Calculated properties

crystal; space group; method; E_VBM − E_VBM(opposite spin) [eV]; fully spin-polarised energy range at the bottom of the conduction band [eV]
K₄Mg₃MnF₁₂; Im3̄m, no. 229; r²SCAN+U; 2.81; 0.27
CsTlCuCl₆; C2, no. 5; r²SCAN+U+rVV10; 0.24; 0.90